Simulation summary

CdSnAsP (I212121) | r²SCAN | total magnetic moment per formula unit: 0.00 μB
lanthanum rhodium phosphide (LaRh2P2) (I4/mmm) | GGA-PBE | total spin moment per formula unit: 0.00 μB
NiPd3Cu4 (Immm) | r²SCAN | magnetic moment: 0.83 μB per formula unit
Ti-Rh-Pd compound Ti5RhPd4 (P4/mmm) | r²SCAN | total spin moment: 0.00 μB/formula unit
cuprostibite (dicopper antimonide) | r²SCAN+rVV10 | total spin moment: 0.00 μB per formula unit
beta-lithium metatitanate | HSE | net magnetic moment per f.u.: 0.00 Bohr magnetons
CuPt4Ni3 (I4/mmm) | GGA-PBEsol (remark: another spin order may be lower) | total spin moment per formula unit: 3.12 μB
Ti-Au compound Ti2Au3 (P4/nmm) | r²SCAN (remark: other calculations of this phase find no net moment) | magnetic moment: 0.52 μB per formula unit
BaAlGeH (P3m1) | r²SCAN | net moment: 0.00 μB/formula unit
Cs2GeTe4 (Pnma) | r²SCAN | total magnetic moment per formula unit: 0.00 μB
MnPSe4 (P-1) | HSEsol (remark: another spin order may be lower) | magnetic moment per formula unit: 2.45 μB
TiTaNb4Mn9Sn5 (I-4) | r²SCAN | total magnetic moment per formula unit: 25.36 μB
nitrate of potash (KNO3) (R3m) | r²SCAN+rVV10 | total spin moment: 0.00 μB per formula unit
Mn-Au-Ag compound MnAu6Ag2 (C2/m) | LDA | magnetic moment: 4.19 μB/formula unit
orthorhombic bismuth vanadium tetraoxide | r²SCAN+rVV10 | magnetic moment: 0.00 μB/formula unit
paramelaconite (Cu4O3) | WC (remark: other calculations of this phase find no net moment) | total magnetic moment: 0.71 μB/formula unit
potassium cerium thorium selenide (K3Ce2ThSe6) (C2/m) | r²SCAN+rVV10 | total spin moment per formula unit: 0.00 μB
chalcopyrite BeSnAs2 | r²SCAN | magnetic moment: 0.00 μB/formula unit
Al6TeO12 (R-3) | HSE | total spin moment: 0.00 μB per formula unit
cesium cadmium thallium germanide (Cs6CdTl6Ge6) (R-3) | GGA-PBEsol | total magnetic moment: 0.00 μB/formula unit
Co7Pd (P-6m2) | BEEF-vdW | net moment per formula unit: 11.81 μB
Fe3Co3Pd2PtNi3 (Pm) | r²SCAN (remark: another spin order may be lower) | magnetic moment: 17.39 μB/formula unit
Zr-Co-Bi compound Zr8Co7Bi8 (F-43m) | BEEF-vdW | total magnetic moment: 0.00 μB per formula unit
chalcopyrite zinc tin diarsenide | r²SCAN | magnetic moment: 0.00 μB per formula unit